## TlTeS (space group P1, no. 1)
WC results
volume of the conventional unit cell: 170.0 Å³
number of formula units Z: 2

## V$_{6}$RhNi (space group Pm$\bar{3}$, no. 200)
DFT-PBEsol results
volume of the conventional unit cell: 101.6 Å³
number of formula units Z: 1

## Sr$_{2}$ZrCl$_{8}$ (space group C2/c, no. 15)
r²SCAN+rVV10 results
volume of the conventional unit cell (Z = 4): 1197 Å³
volume per atom: 27.20 Å³

## Cd$_{3}$ZnS$_{2}$Te$_{2}$ (space group P3m1, no. 156)
DFT-PBEsol results
volume of the conventional unit cell (8 atoms): 220.5 Å³
volume per atom: 27.56 Å³

## BeHgZn2S4 (space group R3m)
DFT (LDA) results
volume of the conventional unit cell (hexagonal axes, 24 atoms): 451.0 Å³
volume per atom: 18.79 Å³

## ScAg$_{3}$Sb$_{2}$ (space group P$\bar{3}$m1, no. 164)
r²SCAN+rVV10 results
volume of the conventional unit cell: 127.2 Å³
number of atoms in the cell: 6

## SnSiGeAs$_{4}$ (space group P2, no. 3)
DFT-PBE results
volume of the conventional unit cell (Z = 2): 349.9 Å³

## CsPd$_{14}$AgBS$_{2}$ (space group P3, no. 143)
DFT-r2SCAN results
volume of the conventional unit cell: 344.1 Å³
number of atoms in the cell: 19